First-principles data

crystal & space group & functional & remark & formation enthalpy [eV atom⁻¹] \\
\hline
orthorhombic ordered Mg$_{0.4}$Hg$_{0.6}$Se$_{0.2}$S$_{0.2}$Te$_{0.6}$ & C222$_1$ & HSE06 hybrid DFT & doubtful: it includes the strain energy of another functional's geometry & -0.55 \\
BaMgF$_4$ (barium magnesium fluoride) & Cmc2$_1$, no. 36 & r2SCAN+D4 & - & -4.05 \\
Heusler Ru2MnSi & Fm-3m & r2SCAN meta-GGA & - & -0.57 \\
K3RbZnP2 & R3m & DFT (PBEsol) & - & -0.37 \\
Gd$_2$Si$_2$O$_7$ & P4$_1$2$_1$2, no. 92 & r2SCAN meta-GGA & - & -3.43 \\
SrAg$_4$Sn intermetallic & F-43m, no. 216 & DFT-LDA & doubtful: it includes the strain energy of another functional's geometry & -0.27 \\
Pt$_6$In$_2$BP & I4mm, no. 107 & r2SCAN meta-GGA & - & -0.44 \\
CuPd2F6 & P21/c & r2SCAN meta-GGA & - & -1.51 \\
Al$_7$P$_3$Bi$_2$Sb$_2$ & R3m, no. 160 & r2SCAN meta-GGA & - & -0.29 \\
Ga4AlP2As3 & R3m & r2SCAN meta-GGA & - & -0.52 \\
Nb$_2$AlC (niobium aluminum carbide) & R-3m, no. 166 & PET-OMAD-S (machine-learned potential) & - & -0.52 \\
Ti4Zn5Al2 & P2/m & r2SCAN meta-GGA & - & -0.24 \\
Pb$_3$HgSn$_2$S$_6$ (lead mercury tin sulfide) & C2/m, no. 12 & MS1 & doubtful: it includes the strain energy of another functional's geometry & -0.34 \\
RhNbO$_4$ (rhodium niobium oxide) & P2/c, no. 13 & r2SCAN meta-GGA & - & -2.05 \\
SrCr$_2$(SeO$_3$)$_4$ & P2/m, no. 10 & r2SCAN+U & - & -1.64 \\
SOCl$_2$ & P2$_1$/c, no. 14 & r2SCAN+rVV10 & - & -0.70 \\